{"formula": "Ag2MgGeTe4", "sg": "#7", "xc": "derived from AMSET without the carriers' screening of phonons (r2SCAN's bands fitted to HSE06's, with spin-orbit coupling), and from the phonons' Boltzmann equation (r2SCAN)", "figure of merit zT at 900 K and optimal hole doping, with κl scaled from its 300 K value": 2.39}